Simulation summary

WC run on MnZn in No. 221 finished: unit cell volume = 25.41 Å³, number of atoms in the cell = 2